DFT results

crystal	functional	remark	result
Pnma LaLuO3(100) on Pnma Sb2Se3(100)	r²SCAN+rVV10	-	work of separation 0.54 J/m²; shortest distance across 2.92 Å; interface dipole -0.27 eV
cubic CdS(110)/Cu₂ZnGeTe₄(100) stack, lattice match 2	r²SCAN+rVV10	-	work of separation 0.438 J/m²; shortest distance across 2.20 Å; interface dipole 0.475 eV
CaSnF₆(011̄2)/SiC(111)B [F4̄3m] stack	r²SCAN+rVV10	-	work of separation 1.58 J/m²; shortest distance across 1.78 Å; interface dipole 0.33 eV
PbBrF(001)/MoSe₂(0001) stack	r²SCAN+rVV10	-	work of separation 0.246 J/m²; shortest distance across 3.65 Å; interface dipole -0.00934 eV
Ta₂C(011̄1)/Cu₂CdSiTe₄(103) stack	r²SCAN+rVV10	this method failed a lab check: work of separation	work of separation 1.86 J/m²
MgH₂(101)/MgO₂H₂(0001) stack	r²SCAN+rVV10	-	work of separation 0.285 J/m²; shortest distance across 1.66 Å; interface dipole 0.613 eV
baddeleyite-type HfO₂(001)–Pd(111) interface	r²SCAN+rVV10	this method failed a lab check: a work of adhesion's change between two substrates	work of separation 1.47 J/m²; work of adhesion (at most twice the metal's surface energy) 1.47 J/m²; contact angle 103 degrees
NaN₃(011̄2)/HfO₂(010) [Pbca] stack	r²SCAN+rVV10	-	work of separation 1.08 J/m²; shortest distance across 2.14 Å; interface dipole -2.03 eV
I-42d ZnGeAs2(110) on I-42d ZnSnP2(110)	r²SCAN+rVV10	-	work of separation 1.82 J/m²; shortest distance across 2.34 Å; interface dipole -0.01 eV
Nb₂O₅(100)/SiC(110) [F4̄3m] stack	r²SCAN+rVV10	-	work of separation 2.01 J/m²; shortest distance across 1.44 Å; interface dipole 0.02 eV
Im-3m Nb(110) on Fm-3m Ir(111), fit 2	r²SCAN+rVV10	-	work of separation 5.95 J/m²; shortest distance across 2.50 Å; contact potential -0.909 eV
Ir₂P(111)/ZrSe₂(0001) stack	r²SCAN+rVV10	this method failed a lab check: work of separation	work of separation 1.44 J/m²
Y₂SiO₅(1̄11)–Rh(111) interface	r²SCAN+rVV10	this method failed a lab check: a work of adhesion's change between two substrates	work of separation 1.30 J/m²; work of adhesion (at most twice the metal's surface energy) 1.30 J/m²; contact angle 121 degrees
NaCl(100)/PbSe(100) stack	r²SCAN+rVV10	-	work of separation 0.27 J/m²; shortest distance across 3.21 Å; interface dipole -0.26 eV
HfN(100)/HfSiO₄(110) stack	r²SCAN+rVV10	this method failed a lab check: work of separation	work of separation 1.20 J/m²
rhombohedral Al₂O₃(0001)/SrMg₂Sb₂(0001) stack	r²SCAN+rVV10	-	work of separation 2.23 J/m²; shortest distance across 2.23 Å; interface dipole -1.04 eV